Sr$_{2}$Cu$_{3}$O$_{5}$ [Immm, no. 71], (001)-plane biaxial strain: -1.5%
functional: PBEsol
DOS near E$_{F}$ (about ±0.2 eV): 0.480 states/eV per atom
mean biaxial stress (tension positive): -3.162 GPa